{"formula": "hexagonal YAlO3", "sg": "P63/mmc", "xc": "PET-MAD-S 1.6 (machine-learned potential)", "cell volume [Å³]": 117.6, "number of formula units Z": 2}
{"formula": "La4Pd3Bi8", "sg": "P-4m2", "xc": "r2SCAN+rVV10", "cell volume (15 atoms) [Å³]": 428.0, "volume per atom [Å³]": 28.53}
{"formula": "NaCl-type tin monosulfide", "xc": "BLYP", "cell volume [Å³]": 218.9, "number of formula units Z": 4}
{"formula": "TaNbCrRu", "sg": "P4mm", "xc": "BEEF-vdW", "cell volume [Å³]": 61.74, "number of formula units Z": 1}
{"formula": "ordered SrSe₀.₂₅Te₀.₇₅", "sg": "Cmmm", "xc": "GGA-PBEsol", "cell volume [Å³]": 553.1, "number of atoms in the cell": 16, "volume per atom [Å³]": 34.57}
{"formula": "MgHg4S3Te2", "sg": "I-4m2", "xc": "PET-OMat-S (machine-learned potential)", "cell volume [Å³]": 604.6, "number of atoms in the cell": 20}
{"formula": "Rb₇NbBi₂Sb₂", "sg": "P2₁", "xc": "r2SCANh", "cell volume (Z = 2) [Å³]": 1062}
{"formula": "Mn6Ni2CN", "sg": "P4/mmm", "xc": "PET-OMat-S (machine-learned potential)", "cell volume [Å³]": 114.3, "number of atoms in the cell": 10}
{"formula": "MgHfNiCu", "sg": "F-43m", "xc": "SevenNet-0 (machine-learned potential)", "cell volume (16 atoms) [Å³]": 244.8, "volume per atom [Å³]": 15.30}
{"formula": "InHfZn", "sg": "I4mm", "xc": "r²SCAN", "cell volume (6 atoms) [Å³]": 115.8}
{"formula": "NbVSe₄", "sg": "C2/m", "xc": "r2SCAN+D3(BJ)", "cell volume [Å³]": 518.5, "number of atoms in the cell": 24}
{"formula": "CdMg₄O₅", "sg": "I-4", "xc": "GGA-PBEsol", "cell volume [Å³]": 253.2, "number of formula units Z": 2}
{"formula": "Mo₄PdSi₅", "sg": "P4/mmm", "xc": "HSE", "cell volume [Å³]": 138.2, "number of atoms in the cell": 10}
{"formula": "CuGaW₂O₈", "sg": "C2/c", "xc": "PET-OMat-S (machine-learned potential)", "cell volume (Z = 4) [Å³]": 541.7, "volume per atom [Å³]": 11.28}
{"formula": "La2PtSi2", "sg": "C2/m", "xc": "r²SCAN", "cell volume (20 atoms) [Å³]": 474.6}
{"formula": "CsKAsH", "sg": "P3m1", "xc": "r²SCAN", "cell volume [Å³]": 133.9, "number of atoms in the cell": 4, "volume per atom [Å³]": 33.48}
{"formula": "GdScSb", "sg": "P4/nmm", "xc": "r2SCAN+rVV10", "cell volume (Z = 2) [Å³]": 155.5, "volume per atom [Å³]": 25.92}
{"formula": "ZrTa₅Al₃C₃", "sg": "Cm", "xc": "GGA-PBEsol", "cell volume [Å³]": 348.1, "number of atoms in the cell": 24}
{"formula": "TaMoCo3Al3", "sg": "Pmm2", "xc": "r²SCAN", "cell volume (8 atoms) [Å³]": 109.0}
{"formula": "MnTiIrO₆", "sg": "Pmn2₁", "xc": "r2SCAN+U", "cell volume [Å³]": 186.1, "number of atoms in the cell": 18}
{"formula": "Tc₃H", "sg": "R-3c", "xc": "r²SCAN", "cell volume (hexagonal axes) [Å³]": 266.6, "number of formula units Z": 6}
{"formula": "KTi₃Bi₅", "sg": "P6/mmm", "xc": "r²SCAN", "cell volume (Z = 1) [Å³]": 270.5, "volume per atom [Å³]": 30.06}
{"formula": "AuAgSn₂", "sg": "P3m1", "xc": "GGA-PBEsol", "cell volume [Å³]": 269.3, "number of atoms in the cell": 12}
{"formula": "La6ZnGa", "sg": "I4/mmm", "xc": "r²SCAN", "cell volume (Z = 2) [Å³]": 521.8, "volume per atom [Å³]": 32.61}
{"formula": "MgY2ScAs", "sg": "P4/mmm", "xc": "LDA", "cell volume (5 atoms) [Å³]": 141.8}
{"formula": "NaNbS₂", "sg": "P6₃/mmc", "xc": "PET-MAD-S 1.6 (machine-learned potential)", "cell volume (8 atoms) [Å³]": 142.9}
{"formula": "TlInSe2", "sg": "C2/c", "xc": "r2SCAN+rVV10", "cell volume (64 atoms) [Å³]": 1921}
{"formula": "SrZnInGa₂", "sg": "Imm2", "xc": "r²SCAN", "cell volume [Å³]": 221.8, "number of formula units Z": 2}
{"formula": "Bi2FeO5", "sg": "P21", "xc": "r2SCAN+U+rVV10", "cell volume (Z = 8) [Å³]": 841.6}
{"formula": "InB₂N₃", "sg": "P3m1", "xc": "rev-vdW-DF2", "cell volume [Å³]": 129.1, "number of formula units Z": 2}
{"formula": "CsTlSn₂Te₆", "sg": "P1", "xc": "r²SCAN", "cell volume [Å³]": 416.0, "number of atoms in the cell": 10}
{"formula": "Cd₂HgSe₂S", "sg": "Cm", "xc": "r2SCANh+SOC", "cell volume (24 atoms) [Å³]": 662.3, "volume per atom [Å³]": 27.60}